Simulation summary

RhCo5Ni2 (Pmmn) / PBEsol / conventional cell volume (Z = 2): 174.2 Å³
Cd$_{2}$PI (P$\bar{4}$m2, #115) / r2SCAN+rVV10 / conventional cell volume: 125.3 Å³ / number of atoms in the cell: 4 / volume per atom: 31.33 Å³
Y$_{2}$Pt$_{4}$CdIn (P4/mmm, #123) / r2SCAN / conventional cell volume (8 atoms): 153.9 Å³
rock-salt BaSe (Fm-3m) / PBEsol / conventional cell volume: 282.1 Å³ / number of formula units Z: 4 / volume per atom: 35.27 Å³
BaAl$_{2}$Ge$_{2}$ (I4/mmm, #139) / r2SCAN / conventional cell volume: 237.9 Å³ / number of formula units Z: 2 / volume per atom: 23.79 Å³
LiNiI$_{3}$ (P6$_{3}$22, #182) / r2SCAN+rVV10 / conventional cell volume (10 atoms): 288.1 Å³ / volume per atom: 28.81 Å³
Sr$_{2}$Ca$_{2}$Ga$_{3}$GeN$_{4}$ (Pm, #6) / PBEsol / conventional cell volume (Z = 1): 201.4 Å³
rock-salt MgSe (Fm-3m) / r2SCAN / conventional cell volume: 163.1 Å³ / number of formula units Z: 4 / volume per atom: 20.39 Å³
Bi$_{2}$O$_{2}$ClBr (P4mm, #99) / SOGGA / conventional cell volume: 115.9 Å³ / number of atoms in the cell: 6
TaNbO$_{5}$ (Pm, #6) / r2SCAN / conventional cell volume: 96.60 Å³ / number of formula units Z: 1
Li$_{2}$CuBi (Fm$\bar{3}$m, #225) / PET-OMat-S (machine-learned potential) / conventional cell volume: 274.6 Å³ / number of formula units Z: 4 / volume per atom: 17.16 Å³
Pt$_{3}$MoSe$_{6}$Te$_{2}$ (Pmm2, #25) / r2SCAN+D3(BJ) / conventional cell volume (Z = 1): 263.6 Å³
body-centered cubic aluminium / r2SCAN / conventional cell volume (2 atoms): 32.42 Å³
ilmenite TiFeO3 (R-3) / PBE / conventional cell volume (hexagonal axes, Z = 6): 315.5 Å³
Nd$_{4}$O$_{5}$Te (I$\bar{4}$, #82) / PBE / conventional cell volume: 382.6 Å³ / number of formula units Z: 2 / volume per atom: 19.13 Å³
ZrPdGe (P6$_{3}$mc, #186) / r2SCAN+SOC / conventional cell volume (6 atoms): 106.5 Å³
Zn$_{2}$HfO$_{4}$ (Pnnm, #58) / r2SCAN / conventional cell volume (14 atoms): 166.9 Å³
Ti$_{4}$SiN$_{2}$ (P6$_{3}$/mmc, #194) / r2SCAN / conventional cell volume (Z = 2): 172.9 Å³ / volume per atom: 12.35 Å³
Ca2MnCoH8 (Amm2) / PBEsol / conventional cell volume: 198.2 Å³ / number of formula units Z: 2 / volume per atom: 8.260 Å³
B1 carborundum / LDA / conventional cell volume (8 atoms): 64.91 Å³
TlLiCu$_{2}$Br$_{4}$ (I222, #23) / PBEsol / conventional cell volume: 426.1 Å³ / number of atoms in the cell: 16
MgMn (Pm$\bar{3}$m, #221) / SevenNet-0 (machine-learned potential) / conventional cell volume (Z = 1): 34.36 Å³ / volume per atom: 17.18 Å³
AgCrP2Se6 (C2) / rev-vdW-DF2 / conventional cell volume: 463.9 Å³ / number of atoms in the cell: 20
Rb$_{3}$Cu$_{2}$CdCl$_{9}$ (P$\bar{3}$m1, #164) / r2SCAN+rVV10 / conventional cell volume (15 atoms): 361.1 Å³ / volume per atom: 24.07 Å³
ω-Zr (P6/mmm) / r2SCAN / conventional cell volume (3 atoms): 69.41 Å³
CuNi$_{4}$Se$_{5}$ (C2/c, #15) / r2SCAN+rVV10 / conventional cell volume: 638.8 Å³ / number of formula units Z: 4
Ba$_{8}$MnGe (P4/nmm, #129) / r2SCAN / conventional cell volume: 1140 Å³ / number of atoms in the cell: 20
MgMn$_{4}$Cr$_{2}$O$_{12}$ (C2, #5) / r2SCAN+U+rVV10 / conventional cell volume (38 atoms): 406.2 Å³
ZrRh$_{4}$Au$_{4}$ (I4/mmm, #139) / PBEsol / conventional cell volume (Z = 2): 280.8 Å³ / volume per atom: 15.60 Å³
ZrHf2TiS8 (C222) / PBE / conventional cell volume: 554.3 Å³ / number of formula units Z: 2
RbMn$_{2}$F$_{7}$ (Cmmm, #65) / PBE+U / conventional cell volume: 303.6 Å³ / number of atoms in the cell: 20
Mg$_{3}$CdB$_{8}$ (P6/mmm, #191) / BEEF-vdW / conventional cell volume: 120.2 Å³ / number of formula units Z: 1